Simulation summary

DFT-PBEsol gives GaB4P5 (R3m) a unit cell volume (hexagonal axes, 30 atoms) of 389.4 Å³.
DFT (LDA) gives cubic NaTaO3 (Pm-3m) a unit cell volume (5 atoms) of 59.84 Å³.
DFT-r2SCAN predicts that Sc2TeS (R3m) has a unit cell volume (hexagonal axes) of 253.4 Å³ and a number of formula units Z of 3.
r2SCAN+U gives BaCoPtO4 (P21/m) a unit cell volume of 203.6 Å³ and a number of atoms in the cell of 14.
DFT-r2SCAN gives NiAs-type TiS a unit cell volume of 59.41 Å³, a number of atoms in the cell of 4 and a volume per atom of 14.85 Å³.
PET-OMAD-S (machine-learned potential) predicts that MoP (P-6m2) has a unit cell volume of 28.15 Å³ and a number of formula units Z of 1.
DFT-r2SCAN gives Ba2NdAlO5 (P21) a unit cell volume (18 atoms) of 302.2 Å³.
HISS gives Zn3Al4Ga (R-3m) a unit cell volume (hexagonal axes) of 380.1 Å³ and a number of atoms in the cell of 24.
HISS gives Ta5Pt2 (I4/mmm) a unit cell volume (14 atoms) of 241.3 Å³.
MACE-MPA-0 (machine-learned potential) gives Mg3CdZn2O6 (P3m1) a unit cell volume of 125.4 Å³ and a number of atoms in the cell of 12.
DFT-r2SCAN gives YRh5 (P6/mmm) a unit cell volume of 99.84 Å³ and a number of atoms in the cell of 6.
CHGNet 0.3.0 (machine-learned potential) predicts that LaTaO4 (P-4m2) has a unit cell volume (Z = 1) of 76.20 Å³.
DFT-r2SCAN gives PdPtTe2 (C2/m) a unit cell volume of 174.9 Å³, a number of formula units Z of 2 and a volume per atom of 21.86 Å³.
WC gives ferroelectric NaNO2 a unit cell volume (8 atoms) of 108.4 Å³ and a volume per atom of 13.55 Å³.
PET-MAD-S 1.6 (machine-learned potential) gives W5Ge3Si7 (Fmm2) a unit cell volume of 830.7 Å³ and a number of atoms in the cell of 60.
PET-OMAD-S (machine-learned potential) predicts that Zn3S2Se (Pmn21) has a unit cell volume (12 atoms) of 242.5 Å³.
DFT-PBE predicts that PtSi2B2P4 (P1) has a unit cell volume of 132.4 Å³ and a number of atoms in the cell of 9.
DFT-PBEsol predicts that ordered In0.4Ga0.6P (I-4m2) has a unit cell volume of 442.6 Å³ and a number of atoms in the cell of 20.
optB88-vdW predicts that WHfS4 (Cmm2) has a unit cell volume (Z = 2) of 244.2 Å³.
DFT-r2SCAN gives SrZrAs2O8 (C2/m) a unit cell volume of 359.7 Å³ and a number of atoms in the cell of 24.
DFT-r2SCAN predicts that LaPo (Fm-3m) has a unit cell volume (Z = 4) of 293.7 Å³.
DFT-HSE06 predicts that La2NiZn (Amm2) has a unit cell volume of 209.5 Å³, a number of atoms in the cell of 8 and a volume per atom of 26.18 Å³.
DFT-r2SCAN gives VCoB8 (P2/m) a unit cell volume (10 atoms) of 74.30 Å³.
r2SCAN+U+rVV10 gives Hg2NiF6 (P-3) a unit cell volume of 106.4 Å³ and a number of atoms in the cell of 9.
DFT-PBEsol predicts that Hg5Se4Te (R3m) has a unit cell volume (hexagonal axes) of 898.3 Å³ and a number of formula units Z of 3.
GFN1-xTB (tight binding) gives GaP (P-6m2) a unit cell volume of 38.95 Å³, a number of formula units Z of 1 and a volume per atom of 19.47 Å³.
DFT-r2SCAN predicts that NaSc8HfW3C9F6 (Cm) has a unit cell volume of 715.7 Å³ and a number of formula units Z of 2.
DFT-PBE predicts that NiAg (P-6m2) has a unit cell volume (2 atoms) of 28.77 Å³.
MACE-MPA-0 (machine-learned potential) gives LiNbO3-type ZnGeO3 (R3c) a unit cell volume (hexagonal axes, 30 atoms) of 298.3 Å³.
MACE-MPA-0 (machine-learned potential) gives Sc2Ir3Pb2 (R3m) a unit cell volume (hexagonal axes) of 407.4 Å³ and a number of atoms in the cell of 21.
r2SCAN+rVV10 predicts that ZnMg3SeTe3 (Pmm2) has a unit cell volume (8 atoms) of 241.5 Å³ and a volume per atom of 30.19 Å³.
DFT-r2SCAN predicts that Sr2HfPtO6 (C2/m) has a unit cell volume of 259.1 Å³ and a number of atoms in the cell of 20.